Calculated properties

[r²SCAN+rVV10 with HSE06 band edges] Cd4ZnSe5 (space group R3m), Se on Zn's site: photoluminescence linewidth at room temperature for recombination of a conduction-band electron with the defect in charge state +1 = 0.40 eV
[r²SCAN with HSE06 band edges] scheelite-type CaMoO4, H_i: emission linewidth at room temperature for hole capture by the 0 charge state = 0.66 eV
[r²SCAN with HSE06 band edges] monoclinic Sc2O3, Mg_Sc, Wyckoff site 4i, x = 0.47, y = 0, z = 0.18: photoluminescence linewidth at room temperature for recombination of a conduction-band electron with the defect in charge state 0 = 0.72 eV
[r²SCAN+rVV10 with HSE06 band edges] Er2MgSe4 spinel, Zr_Er (remark: further charges may be stable): emission linewidth at room temperature for hole capture by the 0 charge state = 0.31 eV
[r²SCAN with HSE06 band edges] monoclinic HfO2, Sc_Hf: photoluminescence linewidth at room temperature for recombination of a conduction-band electron with the defect in charge state 0 = 0.63 eV
[r²SCAN with HSE06 band edges] Li1 N3 Si2 (space group Cmc2_1), V_Si: photoluminescence linewidth at room temperature for recombination of a conduction-band electron with the defect in charge state -3 = 0.66 eV
[r²SCAN with HSE06 band edges] MgGeP2 (space group I-42d), C on P's site: photoluminescence linewidth at room temperature for recombination of a conduction-band electron with the defect in charge state 0 = 0.33 eV
[r²SCAN+rVV10 with HSE06 band edges] AcCl3 (space group P63/m), interstitial Ac: emission linewidth at room temperature for hole capture by the +2 charge state = 0.42 eV
[r²SCAN+rVV10 with HSE06 band edges] HgCd2Te2Se (space group Cmc21), Cr on Cd's site: photoluminescence linewidth at room temperature for recombination of a conduction-band electron with the defect in charge state +1 = 0.23 eV
[r²SCAN+rVV10 with HSE06 band edges] Ba2TiS4 (space group Pnma), F on S's site, site 4c at 0.19 0.25 0.4 (remark: further charges may be stable): emission linewidth at room temperature for hole capture by the 0 charge state = 0.43 eV
[r²SCAN with HSE06 band edges] Mg1 S1 Se1 Zn1 (space group P3m1), Li_Mg (remark: further charges may be stable): photoluminescence linewidth at room temperature for recombination of a conduction-band electron with the defect in charge state 0 = 0.40 eV
[r²SCAN with HSE06 band edges] antiperovskite Mg3BiN, Bi_i (remark: further charges may be stable): emission linewidth at room temperature for hole capture by the +2 charge state = 0.30 eV